| Formula | Space group | Theory | Remark | Result |
|---|---|---|---|---|
| Bi2Ca4O | I4/mmm | HSE06 with spin–orbit coupling | - | undoped Seebeck coefficient (a, 600 K) -66 μV/K; undoped Seebeck coefficient (a, 900 K) -24 μV/K; undoped Seebeck coefficient (c, 600 K) 435 μV/K; undoped Seebeck coefficient (c, 900 K) 312 μV/K |
| TiHfSe4 | P2/m | r2SCAN with spin–orbit coupling | The undoped crystal's own electrons and holes change the coefficient by 10 μV/K or more up to 10¹⁹ per cm³ at 300 K, up to 10²⁰ at 600 K and up to 10²⁰ at 900 K, and the second set's often at heavier doping and lower temperature too. Those values hang on the overlap, and on giving electrons and holes the same relaxation time. r2SCAN can close a real gap. HSE06 gives these bands a gap of 0.27 eV | undoped Seebeck coefficient (300 K) 9 μV/K; undoped Seebeck coefficient (600 K) 13 μV/K; undoped Seebeck coefficient (900 K) 15 μV/K |
| SrCdGe | Pnma | r2SCAN with spin–orbit coupling | The undoped crystal's own electrons and holes change the coefficient by 10 μV/K or more up to 10²⁰ per cm³ at 300 K, up to 10²⁰ at 600 K and up to 10²¹ at 900 K, and the second set's often at heavier doping and lower temperature too. Those values, of which some even have their sign reversed, hang on the overlap, and on giving electrons and holes the same relaxation time. r2SCAN can close a real gap. HSE06 gives these bands no gap | undoped Seebeck coefficient (300 K) -24 μV/K; undoped Seebeck coefficient (600 K) -31 μV/K; undoped Seebeck coefficient (900 K) -35 μV/K |
| Rb4OBr2 | I4/mmm | HSE06 with spin–orbit coupling | - | undoped Seebeck coefficient (a, 900 K) -322 μV/K; undoped Seebeck coefficient (c, 900 K) -1001 μV/K |
| AgRh(SO4)2 | C2/m | r2SCAN with spin–orbit coupling | - | undoped Seebeck coefficient (900 K) -155 μV/K |
| VAgF6 | P42/mcm | r2SCAN with spin–orbit coupling | The undoped crystal's own electrons and holes change the coefficient by 10 μV/K or more up to 10¹⁹ per cm³ at 900 K, and the second set's often at heavier doping and lower temperature too. Those values hang on the gap, and on giving electrons and holes the same relaxation time. r2SCAN usually makes a gap too narrow. HSE06 gives these bands a gap of 2.40 eV; The holes are so heavy that they may hop rather than move in bands, which the calculation assumes | undoped Seebeck coefficient (600 K) 815 μV/K; undoped Seebeck coefficient (900 K) 540 μV/K |
| Bi4Se5S | C2/m | r2SCAN with spin–orbit coupling | The undoped crystal's own electrons and holes change the coefficient by 10 μV/K or more up to 10²⁰ per cm³ at 300 K, up to 10²¹ at 600 K and up to 10²¹ at 900 K, and the second set's often at heavier doping and lower temperature too. Those values, of which some even have their sign reversed, hang on the overlap, and on giving electrons and holes the same relaxation time. r2SCAN can close a real gap. HSE06 gives these bands a gap of 0.07 eV | undoped Seebeck coefficient (300 K) -26 μV/K; undoped Seebeck coefficient (600 K) -65 μV/K; undoped Seebeck coefficient (900 K) -74 μV/K |
| AuLaSb | P63/mmc | r2SCAN with spin–orbit coupling | The undoped crystal's own electrons and holes change the coefficient by 10 μV/K or more up to 10²⁰ per cm³ at 300 K, up to 10²⁰ at 600 K and up to 10²⁰ at 900 K, and the second set's often at heavier doping and lower temperature too. Those values, of which some even have their sign reversed, hang on the overlap, and on giving electrons and holes the same relaxation time. r2SCAN can close a real gap | undoped Seebeck coefficient (c, 300 K) 34 μV/K |
| PbAgEr | P-62m | r2SCAN with spin–orbit coupling | The undoped crystal's own electrons and holes change the coefficient by 10 μV/K or more up to 10²⁰ per cm³ at 300 K, up to 10²¹ at 600 K and up to 10²¹ at 900 K, and the second set's often at heavier doping and lower temperature too. Those values, of which some even have their sign reversed, hang on the overlap, and on giving electrons and holes the same relaxation time. r2SCAN can close a real gap. In the DFT code and without spin-orbit coupling, HSE06 gives these bands no gap | undoped Seebeck coefficient (a, 300 K) -6 μV/K; undoped Seebeck coefficient (a, 600 K) 3 μV/K; undoped Seebeck coefficient (a, 900 K) 15 μV/K; undoped Seebeck coefficient (c, 300 K) -19 μV/K; undoped Seebeck coefficient (c, 600 K) -22 μV/K; undoped Seebeck coefficient (c, 900 K) -17 μV/K |
| InAsSe | Pnma | HSE06 with spin–orbit coupling | - | undoped Seebeck coefficient (600 K) -590 μV/K; undoped Seebeck coefficient (900 K) -428 μV/K |
| SnCu2BaSeS3 | P1 | r2SCAN with spin–orbit coupling | The undoped crystal's own electrons and holes change the coefficient by 10 μV/K or more up to 10¹⁸ per cm³ at 900 K, and the second set's often at heavier doping and lower temperature too. Those values hang on the gap, and on giving electrons and holes the same relaxation time. r2SCAN usually makes a gap too narrow. HSE06 gives these bands a gap of 1.97 eV | undoped Seebeck coefficient (best conducting, 600 K) -509 μV/K; undoped Seebeck coefficient (best conducting, 900 K) -320 μV/K; undoped Seebeck coefficient (second, 600 K) -761 μV/K; undoped Seebeck coefficient (second, 900 K) -496 μV/K; undoped Seebeck coefficient (third, 600 K) -901 μV/K; undoped Seebeck coefficient (third, 900 K) -616 μV/K |
| V3AgO8 | P21/m | r2SCAN with spin–orbit coupling | The undoped crystal's own electrons and holes change the coefficient by 10 μV/K or more up to 10¹⁸ per cm³ at 600 K and up to 10²⁰ at 900 K, and the second set's often at heavier doping and lower temperature too. Those values, of which some even have their sign reversed, hang on the gap, and on giving electrons and holes the same relaxation time. r2SCAN usually makes a gap too narrow. HSE06 gives these bands a gap of 2.04 eV; The holes are so heavy that they may hop rather than move in bands, which the calculation assumes | undoped Seebeck coefficient (600 K) -543 μV/K; undoped Seebeck coefficient (900 K) -423 μV/K |
| BiSrO3 | P21/c | r2SCAN with spin–orbit coupling | The undoped crystal's own electrons and holes change the coefficient by 10 μV/K or more up to 10¹⁸ per cm³ at 600 K and up to 10¹⁹ at 900 K, and the second set's often at heavier doping and lower temperature too. Those values, of which some even have their sign reversed, hang on the gap, and on giving electrons and holes the same relaxation time. r2SCAN usually makes a gap too narrow. HSE06 gives these bands a gap of 1.06 eV | undoped Seebeck coefficient (best conducting, 600 K) -235 μV/K; undoped Seebeck coefficient (best conducting, 900 K) -182 μV/K; undoped Seebeck coefficient (second, 600 K) -8 μV/K; undoped Seebeck coefficient (second, 900 K) -27 μV/K; undoped Seebeck coefficient (third, 600 K) -359 μV/K; undoped Seebeck coefficient (third, 900 K) -227 μV/K |
| SnCdSbAs | I212121 | HSE06 with spin–orbit coupling | - | undoped Seebeck coefficient (a, 300 K) -72 μV/K; undoped Seebeck coefficient (a, 600 K) -63 μV/K; undoped Seebeck coefficient (a, 900 K) -63 μV/K; undoped Seebeck coefficient (b, 300 K) -68 μV/K; undoped Seebeck coefficient (b, 600 K) -61 μV/K; undoped Seebeck coefficient (b, 900 K) -63 μV/K |
| zinc-blende AlP | F-43m | r2SCAN with spin–orbit coupling | - | undoped Seebeck coefficient (900 K) -328 μV/K |
| InSiP3 | Pnma | r2SCAN with spin–orbit coupling | The undoped crystal's own electrons and holes change the coefficient by 10 μV/K or more up to 10¹⁸ per cm³ at 300 K, up to 10¹⁹ at 600 K and up to 10²⁰ at 900 K, and the second set's often at heavier doping and lower temperature too. Those values, of which some even have their sign reversed, hang on the gap, and on giving electrons and holes the same relaxation time. r2SCAN usually makes a gap too narrow. HSE06 gives these bands a gap of 0.50 eV | undoped Seebeck coefficient (c, 300 K) 214 μV/K; undoped Seebeck coefficient (c, 600 K) 152 μV/K; undoped Seebeck coefficient (c, 900 K) 126 μV/K |
| La3Si3Cl2 | C2/m | HSE06 with spin–orbit coupling | - | undoped Seebeck coefficient (300 K) -3 μV/K; undoped Seebeck coefficient (600 K) -12 μV/K; undoped Seebeck coefficient (900 K) -22 μV/K |
| Cd4Te3Se | Pmm2 | r2SCAN with spin–orbit coupling | The undoped crystal's own electrons and holes change the coefficient by 10 μV/K or more up to 10¹⁸ per cm³ at 900 K, and the second set's often at heavier doping and lower temperature too. Those values hang on the gap, and on giving electrons and holes the same relaxation time. r2SCAN usually makes a gap too narrow. HSE06 gives these bands a gap of 1.16 eV | undoped Seebeck coefficient (600 K) -500 μV/K; undoped Seebeck coefficient (900 K) -336 μV/K |
| Zr2SeS3 | C2/m | r2SCAN with spin–orbit coupling | The undoped crystal's own electrons and holes change the coefficient by 10 μV/K or more up to 10¹⁹ per cm³ at 900 K, and the second set's often at heavier doping and lower temperature too. Those values hang on the gap, and on giving electrons and holes the same relaxation time. r2SCAN usually makes a gap too narrow. HSE06 gives these bands a gap of 1.26 eV | undoped Seebeck coefficient (600 K) -192 μV/K; undoped Seebeck coefficient (900 K) -163 μV/K |
| Ni4Ti2HfAs4 | Pm | r2SCAN with spin–orbit coupling | The undoped crystal's own electrons and holes change the coefficient by 10 μV/K or more up to 10²⁰ per cm³ at 300 K, up to 10²¹ at 600 K and up to 10²¹ at 900 K, and the second set's often at heavier doping and lower temperature too. Those values, of which some even have their sign reversed, hang on the overlap, and on giving electrons and holes the same relaxation time. r2SCAN can close a real gap. HSE06 gives these bands no gap | undoped Seebeck coefficient (300 K) -4 μV/K; undoped Seebeck coefficient (600 K) -2 μV/K; undoped Seebeck coefficient (900 K) -1 μV/K |
| SnCdAg2SeS3 | Cm | r2SCAN with spin–orbit coupling | The undoped crystal's own electrons and holes change the coefficient by 10 μV/K or more up to 10¹⁸ per cm³ at 600 K and up to 10¹⁹ at 900 K, and the second set's often at heavier doping and lower temperature too. Those values, of which some even have their sign reversed, hang on the gap, and on giving electrons and holes the same relaxation time. r2SCAN usually makes a gap too narrow. HSE06 gives these bands a gap of 1.14 eV | undoped Seebeck coefficient (best conducting, 300 K) -356 μV/K; undoped Seebeck coefficient (best conducting, 600 K) -197 μV/K; undoped Seebeck coefficient (best conducting, 900 K) -127 μV/K; undoped Seebeck coefficient (second, 300 K) -842 μV/K; undoped Seebeck coefficient (second, 600 K) -401 μV/K; undoped Seebeck coefficient (second, 900 K) -259 μV/K |
| CdCu2GeTe3S | Cm | r2SCAN with spin–orbit coupling | The undoped crystal's own electrons and holes change the coefficient by 10 μV/K or more up to 10¹⁸ per cm³ at 300 K, up to 10¹⁹ at 600 K and up to 10²⁰ at 900 K, and the second set's often at heavier doping and lower temperature too. Those values, of which some even have their sign reversed, hang on the gap, and on giving electrons and holes the same relaxation time. r2SCAN usually makes a gap too narrow. HSE06 gives these bands a gap of 0.66 eV | undoped Seebeck coefficient (best conducting, 300 K) 102 μV/K; undoped Seebeck coefficient (best conducting, 600 K) 25 μV/K; undoped Seebeck coefficient (best conducting, 900 K) -1 μV/K; undoped Seebeck coefficient (second, 300 K) -211 μV/K; undoped Seebeck coefficient (second, 600 K) -119 μV/K; undoped Seebeck coefficient (second, 900 K) -71 μV/K |
| YPdAs | Pnma | r2SCAN with spin–orbit coupling | The undoped crystal's own electrons and holes change the coefficient by 10 μV/K or more up to 10¹⁹ per cm³ at 300 K, up to 10²⁰ at 600 K and up to 10²⁰ at 900 K, and the second set's often at heavier doping and lower temperature too. Those values, of which some even have their sign reversed, hang on the gap, and on giving electrons and holes the same relaxation time. r2SCAN can close a real gap. HSE06 gives these bands a gap of 0.02 eV | undoped Seebeck coefficient (300 K) 7 μV/K; undoped Seebeck coefficient (600 K) -9 μV/K; undoped Seebeck coefficient (900 K) -19 μV/K |
| 3R-MoSeS | R3m | r2SCAN with spin–orbit coupling | The undoped crystal's own electrons and holes change the coefficient by 10 μV/K or more up to 10¹⁸ per cm³ at 900 K, and the second set's often at heavier doping and lower temperature too. Those values hang on the gap, and on giving electrons and holes the same relaxation time. r2SCAN usually makes a gap too narrow. HSE06 gives these bands a gap of 1.34 eV | undoped Seebeck coefficient (a, 600 K) -85 μV/K; undoped Seebeck coefficient (a, 900 K) -39 μV/K; undoped Seebeck coefficient (c, 600 K) -193 μV/K; undoped Seebeck coefficient (c, 900 K) -126 μV/K |